Q: What does r2SCAN give for Li$_3$CaTeI$_3$ in Pm, No. 6?
A: The density is 3.51 g/cm³, the energy above competing phases is 52 meV/atom and the cohesive energy is 3.08 eV/atom.

Task: estimate the r2SCAN+rVV10 result for In$_4$Se(100) surface in I4/m, No. 87 (terminated by a half-occupied layer of Se, with In beneath).
Answer: tensile surface stress averaged over directions 0.3 N/m

Q: What does OFR2 give for FeIr$_3$ in P6$_3$/mmc, No. 194 (cell parameters taken from MoIr$_3$) (remark: doubtful)?
A: The density of states within about 0.2 eV of the Fermi level is 1.094 states/eV per atom.

Q: What does r2SCAN+U+rVV10 give for molybdenum oxytribromide (MoOBr$_3$) in P2$_1$/c, No. 14?
A: The largest spin moment within a sphere is 0.44 μB, the mean spin splitting in the top 1 eV of filled states is 0.018 eV, the mean spin splitting in the bottom 1 eV of empty states is 0.004 eV and the best other order less best altermagnet is 0.3 meV per magnetic atom.

Task: estimate the r2SCAN+D4 result for ScSbS3 in R3m.
Answer: barrier to sliding 1.71 meV/Å² and barrier to sliding, at the harder gap if there are two 1.71 meV/Å²

Task: estimate the r2SCAN + spin-orbit coupling result for PtSeS in R$\bar{3}$m, No. 166.
Answer: valence spin splitting 0.00 meV, valence spin splitting coefficient α 0.00 eV Å, conduction spin splitting 0.00 meV and conduction spin splitting coefficient α 0.00 eV Å

Task: estimate the r2SCAN result for Sr2Ir12Si7 in P-3.
Answer: states at the Fermi level per eV per atom of its element (Sr 4d) 0.26, states at the Fermi level per eV per atom of its element (Ir 5d) 0.45 and states at the Fermi level per eV per atom of its element (Si 3p) 0.20

Task: estimate the r2SCAN result for CuAsSe in Pbcn, No. 60 (calculated at 300 K).
Answer: lattice thermal conductivity 3.7 W/(m K), isotopically pure lattice thermal conductivity 3.7 W/(m K), lattice thermal conductivity in 100 nm grains 2.1 W/(m K), lattice thermal diffusivity 2.0 mm²/s, isochoric heat capacity 1.84 MJ/(m³ K) and heat capacity weighted anharmonic linewidth percent of frequency 1.9

Q: What does vdW-DF3-opt2 give for BaAuZn$_2$Si in I4mm, No. 107?
A: The density of states within about 0.2 eV of the Fermi level is 0.373 states/eV per atom.

Q: What does r2SCAN give for FeTeS in Pmn2$_1$, No. 31?
A: The bulk modulus is 116 GPa.

Task: estimate the PBE result for CuFeSe2 in P-42m.
Answer: energy of formation -0.3 eV per atom

Task: estimate the r2SCAN + spin-orbit coupling result for Hf$_2$TiNi$_2$Pd$_2$As$_4$ in Pm, No. 6 (remark: The undoped crystal's own electrons and holes change the coefficient by 10 μV/K or more up to 10²⁰ per cm³ at 300 K, up to 10²¹ at 600 K and up to 10²¹ at 900 K, and the second set's often at heavier doping and lower temperature too. Those values, of which some even have their sign reversed, hang on the overlap, and on giving electrons and holes the same relaxation time. r2SCAN can close a real gap. HSE06 gives these bands no gap).
Answer: undoped Seebeck coefficient with scattering by density of states (300 K) -5 μV/K, undoped Seebeck coefficient with scattering by density of states (600 K) 7 μV/K and undoped Seebeck coefficient with scattering by density of states (900 K) 19 μV/K

Q: What does r2SCAN+rVV10 give for ScTe$_5$ in Cm, No. 8?
A: The electrons per atom (filled shells, Sc 3d) is 1.8, the band centre from the Fermi level (filled shells, Sc 3d) is -2.22 eV, the electrons per atom (filled shells, Te 5s) is 1.9, the band centre from the Fermi level (filled shells, Te 5s) is -11.28 eV, the electrons per atom (filled shells, Te 5p) is 4.2 and the band centre from the Fermi level (filled shells, Te 5p) is -2.96 eV.

Task: estimate the r2SCAN+rVV10 result for Cs$_3$RbCd$_2$Br$_8$ in P$\bar{3}$m1, No. 164.
Answer: energy above hull 86 meV/atom, cohesive energy 2.83 eV/atom and density 3.85 g/cm³

Task: estimate the PBEsol result for Li$_2$MgY$_3$S$_6$ in C2/m, No. 12 (strained +0.75% in shear between [001] and [010]).
Answer: density of states within about 0.4 eV of the Fermi level 0.219 states/eV per atom, energy relative to the unstrained cell 0.126 meV/atom and shear stress 0.278 GPa

Task: estimate the r2SCANh result for Mg$_4$Ti$_5$NbO$_{16}$ in P1, No. 1.
Answer: energy of formation -3.2 eV per atom